First-principles data

CaI$_8$In$_2$ (C2/m, #12) | r2SCAN+rVV10 | quadrupole coupling size (In) 94.3 MHz | highest NQR line (In) 15.0 MHz